First-principles data

1. Pnma HfSi(001) on Ccce AuSn4(001): r²SCAN+rVV10 work of separation per unit area 1.89 J/m2, minimum distance across the interface d_min 2.57 angstrom, ΔΦ (HfSi relative to AuSn4) -0.614 eV
2. Rb2GeOSeS in C2/m: r²SCAN+rVV10 electric field gradient V_zz at Ge 9.31 ×10²¹ V/m², EFG asymmetry (Ge) 0.41, unsigned quadrupole coupling constant (QCC) of Ge 44.1 MHz, highest nuclear quadrupole resonance frequency of germanium 7.25 MHz, electric field gradient V_zz at O -9.39 ×10²¹ V/m², EFG asymmetry (O) 0.88
3. radium thorium phosphide (RaThP2) in R-3m: r²SCAN+rVV10 formation energy from the elements -1.48 eV/atom
4. rhodium vanadium oxide (Rh2VO6) in P321: r²SCAN calculated band-gap energy 0.00 eV
5. Sc12In3Ga intermetallic in P4/mmm: r²SCAN number of electrons outside the atoms per formula unit 0.63
6. baddeleyite-type hafnium oxide, (Sr_Hf–Sn_Hf) defect complex: HSE06 (remark: some electrons of Sn_Hf–Sr_Hf(-4) may be the host's own) defect magnetic moment μ in the q = -4 state 0 Bohr magnetons
7. YHfSn in P4/nmm: r²SCAN electric field gradient V_zz at Sn 0.58 ×10²¹ V/m², EFG asymmetry (Sn) 0.00
8. TmBa26O26N in Imm2: r²SCAN0 ρ_calc 6.19 g/cm^3, energy relative to the most stable decomposition products 32 meV per atom
9. C13H9N5O5Zn in C2/c: r²SCAN+rVV10 closest C–H contact distance 1.07 angstrom, closest O–N contact distance 1.24 angstrom, closest C–O contact distance 1.26 angstrom, closest C–N contact distance 1.32 angstrom, nearest-neighbour spacing d(C–C) 1.36 angstrom, closest Zn–N contact distance 2.05 angstrom
10. ordered ZnTe0.5Se0.5 in Cm, Te_i center, at the defect's most favorable μ limit: r²SCAN+rVV10 with HSE06 band edges formation energy in the +2 charge state with the Fermi level at the valence band maximum 2.22 eV, formation energy in the +1 charge state with the Fermi level at the valence band maximum 2.58 eV
11. titanium molybdenum phosphide (TiMoP2) in P63/mmc: LDA (VWN) density of states N(E) averaged over approximately E_F ± 0.2 eV 0.519 states/eV per atom
12. MgNiVO9P2 in Pnma: r²SCAN+U splitting between the top valence band and the next same-spin band 0.00 eV
13. chalcopyrite copper aluminum ditelluride: r²SCAN + SOC intrinsic conductivity normalised by the relaxation time τ at 900 K 0.00063 ×10¹⁸ per Ω m s
14. CuFeS2 in I-42d: r²SCAN shifted to the HSE06 gap calculated onset energy in excess of the band gap E_g 0.13 eV, absorption threshold for vertical transitions at α = 10 μm⁻¹ 1.94 eV, direct absorption coefficient at 589 nm 43 per μm, ideal solar cell efficiency η (thickness L = 0.5 μm, direct absorption) 25.8 %
15. LiSr2Pt2Al in Ibam: r²SCAN average volume per atom 23.1 Å³ per atom
16. GdKGeSe4 in P21: r²SCAN+rVV10 energy above the convex hull 0.0 meV per atom, E_coh per atom 4.17 eV/atom, ρ_calc 4.91 g/cm^3